Computed values

Crystal	Symmetry	Functional	Volume per atom [A^3/atom]
YPd₂Zn	Fm3̄m, No. 225	MS2	17